Computed values

* TaNbPt3S2Se8 (space group Cm): r²SCAN+D3(BJ) cell volume V (Z = 2) 638.3 Å³
* Y₄TiN₅ (space group #71): r²SCAN cell volume V (20 atoms) 270.2 Å³
* rock-salt HfC (space group Fm-3m): r²SCAN unit-cell volume (Z = 4) 99.52 Å³
* PtCuZn (space group #107): r²SCAN cell volume 79.56 Å³, number of formula units Z 2
* Pb₄SSe₃ (space group #11): PBEsol unit cell volume 443.9 Å³, number of formula units Z 2
* Sc₂SeSCl₂ (space group #25): rVV10 conventional cell volume (6 atoms) 144.7 Å³
* spinel ZnSc₂O₄: r²SCANh cell volume V (56 atoms) 661.9 Å³
* NbPTe₃Se (space group #3): r²SCAN+rVV10 volume of the conventional unit cell 1868 Å³, number of atoms in the cell 72
* CmPd₂ (space group #227): optPBE-vdW (remark: not the ground state) unit cell volume 466.9 Å³, number of atoms in the cell 24, volume per atom 19.46 Å³
* Mg₂HgZn₂Se₅ (space group #160): r²SCAN+D3(BJ)+SOC conventional cell volume (hexagonal axes) 748.5 Å³, number of formula units Z 3
* TaNbCo₃Cu (space group #160): rev-vdW-DF2 volume of the unit cell (hexagonal axes) 228.9 Å³, number of formula units Z 3
* Ca₂Au₇Al₃ (space group #10): r²SCAN conventional cell volume 235.0 Å³, number of formula units Z 1, volume per atom 19.58 Å³
* Be₃AlC₂ (space group #194): r²SCAN unit cell volume (24 atoms) 199.2 Å³, volume per atom 8.300 Å³
* Cd₄ZnS₄Te (space group #44): PET-OMAD-S (machine-learned potential) unit cell volume 504.3 Å³, number of formula units Z 2
* Cu₂H₂OS (space group #6): optB88-vdW (remark: doubtful: it relaxed to a cell whose proportions differ from the given one's by over 8%) cell volume V (Z = 1) 68.01 Å³
* Y₄Ga₃AlN₈ (space group #6): PET-MAD-S 1.6+D3(BJ) (machine-learned potential) unit-cell volume 235.1 Å³, number of atoms in the cell 16
* TaPd₂Cu (space group #139): PBEsol unit cell volume (Z = 2) 114.3 Å³
* Al₄InP₃Sb₂ (space group #8): PET-MAD-S 1.6 (machine-learned potential) unit cell volume 497.1 Å³, number of atoms in the cell 20
* SiSn (space group #160): GFN1-xTB (tight binding) unit cell volume (hexagonal axes) 822.5 Å³, number of formula units Z 15
* Y₂PdGa (space group #11): r²SCAN unit cell volume (Z = 2) 184.6 Å³
* Cu₂BeRe₆Te₃S₈ (space group #15): r²SCAN volume of the unit cell 1817 Å³, number of formula units Z 4
* MgNiO₂ (space group #123): PET-OMat-S (machine-learned potential) cell volume V (Z = 1) 38.11 Å³
* MnFeRh₆ (space group #123): r²SCAN conventional cell volume (Z = 1) 108.7 Å³
* Mn₃FeRe₃F₂₁ (space group #9): r²SCAN+U unit-cell volume (Z = 4) 1533 Å³